| crystal | symmetry | theory | result |
|---|---|---|---|
| SrPb3 | Pm-3m | OFR2 | unit cell volume 121.2 Å³; number of atoms in the cell 4; volume per atom 30.29 Å³ |
| Au3Cu5 | Cmmm | HISS | conventional cell volume (16 atoms) 225.9 Å³ |